Simulation summary

Mg2Cd3S2Te3 [I-4m2]; SevenNet-0 (machine-learned potential); unit cell volume: 624.8 Å³; number of atoms in the cell: 20